Q: What does DFT-r2SCAN give for Ti3Zn2NiInAl2 (Amm2)?
A: The volume per atom is 15 Å³/atom.

Q: What does DFT-HSE06 give for monoclinic Sr6Ge2NS (#14)?
A: The calculated Eg is 0.0 eV.

Q: What does DFT-r2SCAN give for tetragonal AgAu7Sn2Sb2 (#139) (remark: metallic, and in good metals electrons carry most of the heat)?
A: The K/G is 4.34, the compressional wave velocity is 2.96 km/s, the shear-wave speed cs is 1.24 km/s, the average sound velocity is 1.41 km/s, the ΘD is 148 K and the κph,min is 0.38 W/mK.

Task: estimate the r2SCANh result for rhombohedral Sr3Cr2O8 (#166).
Answer: calculated Eg (direct) 1.55 eV

Q: What does r2SCAN with HSE06 band edges give for Ca_i in monoclinic Ca2B6O11 (dicalcium hexaborate) (#14)?
A: The emission bandwidth at 300 K for hole capture by a center of charge +1 is 1.08 eV.

Task: estimate the DFT-r2SCAN result for the In–O antisite pair in Rh2O3(III)-type indium oxide (charge: 0) (remark: ends as another defect, in which an exchanged atom lies far from the site that it was given).
Answer: formation energy of a close antisite pair 12.05 eV

Task: estimate the r2SCAN+rVV10 result for cubic FrCaBr3 (#221).
Answer: energy above the convex hull 0.0 meV/atom, density 4.57 g cm⁻³ and E_form (SOC) -2.236 eV/atom

Q: What does r2SCAN+D4 give for dimorphite (tetraarsenic trisulfide)?
A: The modulus of elasticity in shear (isotropic) is 5.42 GPa, the orientation-averaged Young's modulus is 13.8 GPa, the isotropic Poisson's ratio is 0.271, the elastic stiffness c11 is 17.5 GPa, the elastic stiffness c12 is 7.2 GPa and the elastic stiffness c13 is 6.7 GPa.